r2SCAN predicts that La2Pd3GaSn4 (P-4m2) has a free-carrier plasma frequency of 4.28 eV, a square root of the mean-square Fermi velocity of 6.63 ×10⁵ m/s, a figure of merit ρ_0λ of 18.5 ×10⁻¹⁶ Ω m², an ω_p,min of 2.60 eV, a largest intraband plasma frequency of 4.91 eV and a resistivity–mean free path product along the best axis of 14.3 ×10⁻¹⁶ Ω m².

r²SCAN+rVV10 predicts that Ce2NiBi4 (P-4m2) has a cell volume per atom of 28.0 Å3/atom.

r²SCAN+U gives Rb3Mn2PaO8 (C2) an electron effective mass for density of states calculations of 7.9 m0, an effective density of states for electrons at T = 300 K of 5.6e+20 per cm³, an energy separation to the next conduction band of the same spin of 0.01 eV, an energy offset to the CBM of the other spin channel of 1.39 eV, a hole effective mass of 2.8 m0 and a m_dh* of 3.2 m0.

r2SCAN predicts that ScZr5N6 (C2/m) (remark: metallic, and in good metals electrons carry most of the heat) has an electron thermal conductivity k_e at 300 K (WF law) of 40 W/m·K, a ratio of bulk modulus to shear modulus of 1.57, a speed of longitudinal sound waves of 8.34 km s⁻¹, a transverse speed of sound of 4.89 km s⁻¹, a Debye velocity of 5.43 km s⁻¹, a T_D of 707 K and a minimum phonon thermal conductivity of 1.9 W/m·K.

r2SCAN predicts that Y4C2BiSb (P-6m2) has a principal component of the electric field gradient at the carbon site of 0.38 ×10²¹ V/m², a C quadrupolar asymmetry parameter η_Q of 0.00, a principal component of the electric field gradient at the bismuth site of -81.0 ×10²¹ V/m², a Bi quadrupolar asymmetry parameter η_Q of 0.00, a Bi quadrupolar coupling magnitude of 826 MHz and a highest pure quadrupole resonance frequency of bismuth of 138 MHz.

r2SCAN gives Ba4ZnPu3O12 (P-1) an electron effective mass for density of states calculations of 25 m0, an effective density of states for electrons at T = 300 K of 3.1e+21 per cm³, an energy separation to the next conduction band of the same spin of 0.00 eV, a m_dh* of 21 m0, a 300 K effective density of valence-band states N_V of 2.4e+21 per cm³ and an energy separation to the next valence band of the same spin of 0.00 eV.

r2SCAN gives CmSb3O9 (Cmcm) a hole eff. mass (b direction) of 1.6 m0 and an effective mass of holes in the a direction of 1.7 m0.

r2SCAN gives Fe5Co3 (P2/m) a magnetization of 2.47 T and a spin polarisation P(E_F) of -27 %.

r2SCAN gives La4RhAl12 (Im-3m) a free-carrier plasma energy without interband screening of 3.35 eV, a lowest plasmon energy of 14.09 eV, a localized surface plasmon resonance quality factor −ε_1/ε_2 at 633 nm of 0.02, a solar absorptivity of the opaque material of 39 %, a visible light transmittance of a 10 nm film of 17 % and an average interband contribution to Im(ε) in the 800–2500 nm range of 40.

r2SCAN gives HfPdZn (Cmcm) a modulus of rigidity of 53.4 GPa, a Young's modulus of 143 GPa, a Poisson's ratio of 0.34, a calculated density of 11.5 g/cm³, a modulus of hydrostatic compression of 152 GPa and an A^U of 0.68.

r2SCAN gives AlTaN2 (P63/mmc) a calculated density of 10.40 g/cm³, a signed distance to the hull of all other phases (positive above) of 114 meV per atom and a cohesive energy of the solid of 6.66 eV atom⁻¹.

HSE06 predicts that Sr2Zr2Sb2OF2 (I4/mmm) has a largest absolute integrated magnetization in any Zr atomic sphere of 0.24 μ_B.

r2SCAN gives W3Cr2 (P4/mmm) a W 5d contribution to N(E_F) in states per eV per W atom of 0.26 and a Cr 3d contribution to N(E_F) in states per eV per Cr atom of 0.60.

r2SCAN gives 189Os Mössbauer spectroscopy of ZrOsAs (P-62m) an osmium isomer shift δ_IS (rel. to Ir-189 source) of 0.75 mm/s.

r2SCAN predicts that a Ge dopant on an As site in B1 InAs (1-in-16 replacement) has a ΔE_sub of 0.83 eV.

HSE06 predicts that AcBr2I (Cmcm) (+2% uniaxial strain along [010]) has a calculated electronic band gap of 3.79 eV.

r²SCAN+U predicts that kotoite-type Co3(BO3)2 (absolute temperature 600 K) has a third- to second-order force ratio F_3/F_2 in percent at classical thermal displacements of 20, a percentage contribution of four-phonon processes to the scattering of heat-carrying phonons of 10 and a percentage contribution of tunneling to thermal conductivity of 17.

r2SCAN gives CaLa2F8 (C2/m) a mean force-constant self-term for Ca of 112 N/m, a mean force-constant self-term for La of 218 N/m and a mean force-constant self-term for F of 88 N/m.

HSE06 predicts that Hf substituting for Si at the Si(111)/SiO2 interface (abrupt model) (areal density 1.95 × 10¹⁴ cm⁻²) (remark: a nearly equal site gives another shift; energies inside the oxide are probably several eV too high; a lone dopant may differ; an idealized interface; this method failed its lab check) has an energy of the substitutional solute deep inside the Si region, relative to the primary interface site of 4.09 eV, a relative total energy with the impurity replacing an interfacial Si atom, main interface site as zero of -0.05 eV and an energy change on moving the impurity from the main interface site to the Si site in the bulk of SiO2 of 0.66 eV.

r²SCAN+rVV10 gives Fm-3m MgO(100) on Fm-3m Rh(100) (remark: an idealized interface; this method failed its lab check) a relaxed-ion inverse interface capacitance of -1.3 m²/F and an additional equivalent oxide thickness (EOT) including ionic relaxation of -0.5 Å.

Boltzmann equation in PET-MAD, on a structure that the potential relaxed and DFT didn't predicts that AgCd2InS4 (I-42m) (temperature: 300) has a mean LTC at 300 K (phonon Boltzmann equation, machine-learned force field) of 1.23 W/m·K, a phonon thermal conductivity in the direction of highest conductivity at 300 K from Boltzmann transport calculations with an ML potential of 1.25 W/m·K, a lattice thermal conductivity along the least conductive direction at 300 K (BTE, machine-learned potential) of 1.21 W/m·K, a κ_L anisotropy (max/min) at 300 K from the phonon BTE with an ML potential of 1.03, a mean phonon thermal conductivity κ_ph at 300 K for isotopically pure material (Boltzmann transport, machine-learned force field) of 1.24 W/m·K and a mean relative phonon linewidth at 300 K (BTE, machine-learning potential) of 3.08 %.

RPBE gives LaOsAl2(010) (Cmcm) an energy of nitrogen adsorption with the revised Perdew–Burke–Ernzerhof (RPBE) functional of -0.84 eV.

r2SCAN predicts that sederholmite (NiSe) has a formation energy from the elements of -0.35 eV atom⁻¹. As measured, NiSe (phase not stated) has a formation enthalpy of -14.1 kcal/mol (298 K).

r2SCAN gives 189Os Mössbauer spectroscopy of Zr2MnOs3 (R-3m) an osmium isomer shift δ_IS (rel. to Ir-189 source) of -1.43 mm/s.